DFT results

Within r2SCAN+D4, N substituting for S (next to 6 Sr) in Sr3CaS4 (P4/mmm) (1 in 16) is found to have a calculated widest gap near the Fermi level of 1.254 eV and a calculated gap between filled and empty levels of 1.062 eV.